[PBEsol] intermetallic Mn2AuGa in P4/mmm, No. 123: unit cell volume = 58.03 Å³, number of formula units Z = 1